First-principles data

NiAg2O4 (I41/a, #88) | PET-OMAD-S (machine-learned potential) | unit cell volume: 318.1 Å³ | number of atoms in the cell: 28
InGaAsP (P3m1, #156) | PBE | volume of the unit cell: 100.5 Å³ | number of formula units Z: 1 | volume per atom: 25.14 Å³
Hf3Ti3CoSb2 (P-62m, #189) | OFR2 | unit cell volume (9 atoms): 167.8 Å³ | volume per atom: 18.64 Å³
ordered Mg0.5Zn0.5S0.5Se0.5 (P2/m, #10) | r2SCAN | unit cell volume: 146.2 Å³ | number of atoms in the cell: 8
Ni2Al (I4/mmm, #139) | PBEsol | cell volume V (Z = 2): 67.35 Å³
CuAuAl2O4 (R-3m, #166) | HSE06 | cell volume V (hexagonal axes, Z = 3): 253.2 Å³
CrPd (Cmcm, #63) | PBE | conventional cell volume: 117.4 Å³ | number of atoms in the cell: 8
KLuMnSe3 (Cmcm) | r²SCAN+rVV10 | unit cell volume (Z = 4): 633.4 Å³
Li2CuZn3 (P-3m1, #164) | r2SCAN | cell volume (Z = 1): 78.36 Å³
ordered MnSe0.5Te0.5 (P-6m2, #187) | MACE-MPA-0 (machine-learned potential) | cell volume: 87.10 Å³ | number of atoms in the cell: 4
Th3MnSi5 (P6/mmm, #191) | r2SCAN | conventional cell volume (36 atoms): 739.4 Å³
Ta2NbO8 (C2/m) | r2SCAN | volume of the conventional unit cell: 585.6 Å³ | number of atoms in the cell: 44
Fe3Co2Ga3 (R3m, #160) | r2SCAN | unit cell volume (hexagonal axes): 290.6 Å³ | number of atoms in the cell: 24 | volume per atom: 12.11 Å³
TlBi2 (P6/mmm, #191) | PBE | unit-cell volume: 98.11 Å³ | number of atoms in the cell: 3
CuScTe2 (P2/m, #10) | r²SCAN+rVV10 | unit cell volume (Z = 2): 201.9 Å³
BaZnF4 (Cmc21, #36) | r²SCAN+rVV10 | conventional cell volume (24 atoms): 347.5 Å³